DFT results

MgZr2 in C2/m was studied in DFT (r2SCAN), where its conventional cell volume equals 141.2 Å³ and its number of formula units Z equals 2.
Within SevenNet-0 (machine-learned potential), B2 NdHg is found to have a conventional cell volume (Z = 1) of 56.76 Å³.
Within DFT (PBE), rhombohedral NiS is found to have a conventional cell volume (hexagonal axes) of 249.5 Å³ and a number of formula units Z of 9.
ZnAlPO in Pca2$_1$, orthorhombic was studied in MACE-MPA-0 (machine-learned potential), where its conventional cell volume (Z = 4) equals 251.4 Å³ and its volume per atom equals 15.71 Å³.
MoZn8 in I4/mmm was studied in DFT (r2SCAN), where its conventional cell volume equals 253.0 Å³, its number of formula units Z equals 2 and its volume per atom equals 14.05 Å³.
Within DFT (PBE), Bi2I4O13 in P212121 is found to have a conventional cell volume (Z = 4) of 1281 Å³.
Within DFT (r2SCAN), Mn$_3$Zn in Cmcm, orthorhombic is found to have a conventional cell volume of 231.7 Å³ and a number of atoms in the cell of 16.
Within vdW-DF, TiVGe$_2$Si$_2$ in F222, orthorhombic is found to have a conventional cell volume (Z = 4) of 367.4 Å³ and a volume per atom of 15.31 Å³.
Within DFT (PBEsol), SiSn in Imm2, orthorhombic is found to have a conventional cell volume of 320.7 Å³, a number of formula units Z of 6 and a volume per atom of 26.73 Å³.
CrB-type ScSi was studied in rev-vdW-DF2, where its conventional cell volume equals 143.4 Å³ and its number of formula units Z equals 4.
Within r²SCAN+rVV10, CdOI2 in P21/c is found to have a conventional cell volume of 1357 Å³ and a number of atoms in the cell of 48.
Within PBE+D3(BJ), TiSSe in P3m1, trigonal is found to have a conventional cell volume (Z = 3) of 173.0 Å³ and a volume per atom of 19.22 Å³.
La3Fe4Si4 in I-43m was studied in DFT (r2SCAN), where its conventional cell volume equals 415.8 Å³ and its number of formula units Z equals 2.
Sr$_2$Co$_6$AlGa$_3$ in P$\bar{6}$m2, hexagonal was studied in DFT (PBEsol), where its conventional cell volume equals 181.9 Å³ and its number of formula units Z equals 1.
Ca47TiSn16O16 in I4/mmm was studied in DFT (r2SCAN), where its conventional cell volume equals 3554 Å³ and its number of formula units Z equals 2.
ordered HgSe$_{0.8}$Te$_{0.2}$ in P3m1, trigonal was studied in DFT (PBEsol), where its conventional cell volume equals 603.2 Å³ and its number of atoms in the cell equals 20.